Mg4IrCu (space group I422) by PET-OMAD-S (machine-learned potential) => cell volume V 213.8 Å³, number of formula units Z 2, volume per atom 17.82 Å³